Computed values

compound & space group & case & functional & remark & result & observed \\
\hline
Co9MnVW & R3m, rhombohedral & - & r2SCAN meta-GGA & - & convex hull distance ΔE_hull 152 meV/atom; E_coh 4.79 eV/atom; DOS at EF 0.75 per eV per atom; Sommerfeld constant without mass enhancement 21.2 mJ/(mol K²); volumetric mass density 9.97 g/cm3; DFT+SOC formation energy 0.082 eV/atom & - \\
Ag8In2Mg & C2/m, monoclinic & - & r2SCAN meta-GGA & - & convex hull distance ΔE_hull 12 meV/atom; E_coh 2.75 eV/atom; DOS at EF 0.26 per eV per atom; Sommerfeld constant without mass enhancement 6.7 mJ/(mol K²); volumetric mass density 9.25 g/cm3 & - \\
TaNbAsP & Pc & - & PBEsol+DMFT & - & linear specific heat coefficient γ 0.380 mJ/(mol K²) & - \\
C2In3Ti9 & P-3m1, trigonal & - & r2SCAN meta-GGA & - & convex hull distance ΔE_hull 19 meV/atom; E_coh 5.11 eV/atom; DOS at EF 0.69 per eV per atom; Sommerfeld constant without mass enhancement 22.8 mJ/(mol K²); volumetric mass density 5.89 g/cm3 & - \\
HfPd9Cu2 & P4/mmm & - & r2SCAN meta-GGA & - & convex hull distance ΔE_hull 38 meV/atom; E_coh 4.59 eV/atom; DOS at EF 0.79 per eV per atom; Sommerfeld constant without mass enhancement 22.4 mJ/(mol K²); volumetric mass density 11.85 g/cm3; DFT+SOC formation energy -0.335 eV/atom & - \\
Al3Sr2Zn5 & P-4m2, tetragonal & - & r2SCAN meta-GGA & - & convex hull distance ΔE_hull 61 meV/atom; E_coh 2.42 eV/atom; DOS at EF 0.43 per eV per atom; Sommerfeld constant without mass enhancement 10.1 mJ/(mol K²); volumetric mass density 4.67 g/cm3 & - \\
Ge2La6Si & Immm, orthorhombic & - & r2SCAN meta-GGA & - & convex hull distance ΔE_hull 96 meV/atom; E_coh 4.62 eV/atom; DOS at EF 0.74 per eV per atom; Sommerfeld constant without mass enhancement 15.57 mJ/(mol K²); volumetric mass density 6.19 g/cm3 & - \\
AsRh5Ti2 & Pbam, orthorhombic & - & r2SCAN meta-GGA & - & convex hull distance ΔE_hull 0.0 meV/atom; E_coh 5.74 eV/atom; DOS at EF 0.11 per eV per atom; Sommerfeld constant without mass enhancement 2.00 mJ/(mol K²); volumetric mass density 10.13 g/cm3 & - \\
Al3O7SmSr & Cmm2, orthorhombic & - & first-order quasi-harmonic phonons in HSE06 (with r²SCAN's k-mesh correction) & - & mean linear thermal expansivity αV/3 at 300 K from HSE06 7.0 ppm/K; average linear CTE (300–1000 K, HSE06) 8.4 ppm/K; HSE06 Grüneisen parameter γ at 300 K 1.08; HSE06-calculated thermal pressure slope αV·KT at 300 K 2.39 MPa/K; Reuss bulk modulus BR at 300 K (HSE06) 112.2 GPa; Cp(300 K) from HSE06 215 J/(mol K) & - \\
NaCoF3 & Cmcm & - & r²SCAN+U & - & heat capacity at 50 K and constant volume 18.0 J/(mol K); heat capacity at 100 K and constant volume 54.0 J/(mol K); heat capacity at 200 K and constant volume 94.5 J/(mol K); heat capacity at 298 K and constant volume 109.0 J/(mol K); heat capacity at 600 K and constant volume 120.5 J/(mol K); heat capacity at 1000 K and constant volume 123.0 J/(mol K) & - \\
ScTi3 & Cmcm, orthorhombic & - & PBEsol+DMFT & - & linear specific heat coefficient γ 8.996 mJ/(mol K²) & - \\
Mg2MnN3 & P-1, triclinic & uniaxial strain ε = -1% along [001] & PBEsol+DMFT & - & linear specific heat coefficient γ 14.964 mJ/(mol K²) & - \\
Fe6Ga6Y & Immm, orthorhombic & - & r2SCAN meta-GGA & - & vib. entropy (50 K) 26 J/(mol K); vib. entropy (100 K) 113 J/(mol K); vib. entropy (200 K) 278 J/(mol K); vib. entropy (298 K) 394 J/(mol K); vib. entropy (600 K) 612 J/(mol K); vib. entropy (1000 K) 776 J/(mol K) & - \\
MnPS3 & R-3, rhombohedral & - & r²SCAN+rVV10 & - & vib. entropy (50 K) 11.0 J/(mol K); vib. entropy (100 K) 39.0 J/(mol K); vib. entropy (200 K) 92.0 J/(mol K); vib. entropy (298 K) 132.0 J/(mol K); vib. entropy (600 K) 212.0 J/(mol K); vib. entropy (1000 K) 274.0 J/(mol K) & - \\
PdPtS2 & Pmmm, orthorhombic & - & r2SCAN meta-GGA & - & heat capacity at 50 K and constant volume 22.8 J/(mol K); heat capacity at 100 K and constant volume 46.4 J/(mol K); heat capacity at 200 K and constant volume 75.6 J/(mol K); heat capacity at 298 K and constant volume 86.8 J/(mol K); heat capacity at 600 K and constant volume 96.4 J/(mol K); heat capacity at 1000 K and constant volume 98.4 J/(mol K) & - \\
Mn8Sc3W & P1, triclinic & - & r2SCAN meta-GGA & - & convex hull distance ΔE_hull 84 meV/atom; E_coh 3.85 eV/atom; DOS at EF 0.77 per eV per atom; Sommerfeld constant without mass enhancement 21.7 mJ/(mol K²); volumetric mass density 6.62 g/cm3; DFT+SOC formation energy -0.023 eV/atom & - \\
A15 SnV3 & - & - & PBEsol+DMFT & - & linear specific heat coefficient γ 20.564 mJ/(mol K²) & - \\
As2BaRu & R-3m, rhombohedral & - & PBEsol+DMFT & - & linear specific heat coefficient γ 5.792 mJ/(mol K²) & - \\
Cr2N & Pbcn, orthorhombic & - & PBEsol+DMFT & - & linear specific heat coefficient γ 14.733 mJ/(mol K²) & - \\
Cu6Au2Zn3 & P-1 & - & r2SCAN meta-GGA & - & convex hull distance ΔE_hull 92 meV/atom; E_coh 3.17 eV/atom; DOS at EF 0.34 per eV per atom; Sommerfeld constant without mass enhancement 8.8 mJ/(mol K²); volumetric mass density 10.8 g/cm3; DFT+SOC formation energy -0.030 eV/atom & - \\
Zn2SiS4 & I-42m & - & r2SCAN meta-GGA & - & vib. entropy (50 K) 17.5 J/(mol K); vib. entropy (100 K) 56.7 J/(mol K); vib. entropy (200 K) 130.2 J/(mol K); vib. entropy (298 K) 186.2 J/(mol K); vib. entropy (600 K) 298.2 J/(mol K); vib. entropy (1000 K) 385.7 J/(mol K) & - \\
Ga3Ho & R-3m, rhombohedral & - & r2SCAN meta-GGA & - & convex hull distance ΔE_hull 12 meV/atom; DOS at EF 0.33 per eV per atom; Sommerfeld constant without mass enhancement 3.12 mJ/(mol K²); volumetric mass density 8.30 g/cm3 & Ga3Ho (δ, β-PuAl3 type, P63/mmc): density 8.26 g/cm³ (X-ray diffraction) \\
Al2C2NbZr3 & P-3m1, trigonal & P-3m1 site ordering, fraction of unlike pairs = 0% & PBEsol+DMFT & - & linear specific heat coefficient γ 4.752 mJ/(mol K²) & - \\
cotunnite-type CaH2 & Pnma & - & PET-OMAD-S (machine-learned potential) & - & frequency of the lowest Γ-point optical mode (negative values denote imaginary frequencies) 121.2 cm-1; mean linear thermal expansivity at 300 K 16.05 ppm/K; Gruneisen gamma at 300 K 1.232; Cp(300 K) 39.00 J/(mol K); entropy S at T = 298.15 K 36.12 J/(mol K) & heat capacity 41 J/(mol K) (298.15 K), standard entropy 42 J/(mol K) (orthorhombic, 298 K) \\
ZnIrCl6 & C2 & - & r²SCAN+rVV10 & - & convex hull distance ΔE_hull 0.0 meV/atom; E_coh 3.11 eV/atom; DOS at EF 0.59 per eV per atom; Sommerfeld constant without mass enhancement 11.12 mJ/(mol K²); volumetric mass density 4.36 g/cm3; DFT+SOC formation energy -0.980 eV/atom & - \\
Fe2Mg2Y & I4/mmm, tetragonal & - & PBEsol+DMFT & - & linear specific heat coefficient γ 131.80 mJ/(mol K²) & - \\
Cu3LaO4 & Pm-3n, cubic & - & PBEsol+DMFT & - & linear specific heat coefficient γ 10.744 mJ/(mol K²) & - \\
CoPt4Ru2Ti & P4/mmm, tetragonal & - & PBEsol+DMFT & not the ground state & linear specific heat coefficient γ 50.696 mJ/(mol K²) & - \\
B2CoFe2 & Immm, orthorhombic & at p = 10 GPa & PBEsol+DMFT & - & linear specific heat coefficient γ 36.490 mJ/(mol K²) & - \\
SrPd2P4 & I4/mmm & - & PBEsol+DMFT & - & linear specific heat coefficient γ 2.541 mJ/(mol K²) & - \\
Ag3Ir3Ru2 & Pmm2, orthorhombic & - & PBEsol+DMFT & - & linear specific heat coefficient γ 34.224 mJ/(mol K²) & - \\
Sr2HfZn & Pmma & - & PET-MAD, harmonic, on a structure that the potential relaxed and DFT didn't & - & upper-to-lower edge frequency ratio of the lowest phonon band gap (machine-learning potential, 1 if no gap) 1; vibrational zero-point energy calculated with a machine learning force field 17.4 meV/atom; vibrational entropy at 298 K from a machine-learning potential 189.2 J/(mol K) & - \\